Simulation summary

DFT-r2SCAN gives MgPd₂Ag in I4/mmm a magnetic moment of 0.00 μB/formula unit.
DFT-r2SCAN predicts that PtCdIn in R3̄m has a total magnetic moment of 0.00 μB/formula unit.
r²SCAN-L predicts that CaMgCo₄ in F4̄3m (remark: another spin order may be lower) has a total magnetic moment of 5.67 μB/formula unit.
DFT-r2SCAN predicts that Sr3NpO6 in R-3 (remark: the magnetic order is undecided) has a total magnetic moment of 0.00 μB/formula unit.
DFT-r2SCAN gives CsZr₁₄S₁₂ in Cmmm a magnetic moment of 0.00 μB per formula unit.
DFT-PBEsol predicts that FeCoNi₂B₂ in Fmm2 has a net magnetic moment of 2.63 μB/formula unit.
DFT-r2SCAN predicts that RbSrCl₃ in Pnma has a net magnetic moment of 0.00 μB/formula unit.
DFT-r2SCAN predicts that RuReCl₆ in P3̄1m has a net moment of 0.00 μB/formula unit.
DFT-r2SCAN predicts that V₃W₁₃SnBi in I4mm has a magnetic moment per formula unit of 0.00 μB.
DFT-r2SCAN gives NaTlZn₃O₄ in P2₁/c a magnetic moment of 0.00 μB per formula unit.
r²SCAN+rVV10 predicts that TlSbO₂ in I4̄ has a magnetic moment of 0.00 μB/formula unit.
r²SCAN+rVV10 gives Dy₃TlS in Pnma (remark: 4f moments left out; the magnetic order is undecided) a total moment μ_tot of 0.78 μB per formula unit.
DFT-r2SCAN predicts that PbPr₂Si₂Se₈ in Cc (remark: 4f moments left out) has a total spin moment per formula unit of 0.00 μB.
DFT-r2SCAN predicts that Sc4N3 in Pm-3m (remark: the magnetic order is undecided) has a net magnetic moment of 0.30 μB/formula unit.
r²SCAN+U predicts that Ag2MnTeO6 in P-31c (remark: the magnetic order is undecided) has a magnetic moment of 0.00 μB/formula unit.
DFT-HSE06 gives La₂AgTiO₆ in P2₁/c a net moment per formula unit of 0.00 μB.